{"formula": "V2(SO4)3", "sg": "C2/c", "case": "at 300 K", "xc": "r2SCAN+U", "CV/V [MJ/(m³ K)]": 2.23}
{"formula": "MgPt3(SO4)6", "sg": "R3", "case": "temp. 300 K", "xc": "r2SCAN meta-GGA", "CV/V [MJ/(m³ K)]": 2.06}
{"formula": "rubidium metavanadate", "sg": "Pbcm", "case": "temp. 300 K", "xc": "r2SCAN meta-GGA", "CV/V [MJ/(m³ K)]": 1.86}
{"formula": "silver tantalate", "sg": "R-3c", "case": "temp. 300 K", "xc": "r2SCAN meta-GGA", "CV/V [MJ/(m³ K)]": 2.82, "cubic force at classical thermal amplitudes (% of harmonic)": 15}
{"formula": "Ca2BiCrO6", "sg": "Cmc2_1", "case": "temp. 600 K", "xc": "r2SCAN+U", "CV/V [MJ/(m³ K)]": 2.66}